## BiCuS2 in No. 166
PET-OMAD-S (machine-learned potential) results
unit cell volume (hexagonal axes, Z = 3): 320.1 Å³
volume per atom: 26.68 Å³

## Ca2Si2P3Br3 in Cm
PET-OMat-S (machine-learned potential) results
unit cell volume (20 atoms): 527.1 Å³

## Mn4GeSe2 in No. 139
DFT (r2SCAN) results
unit cell volume (14 atoms): 304.1 Å³

## CrPt4 in I4/m
DFT (PBEsol) results
unit cell volume (Z = 2): 143.8 Å³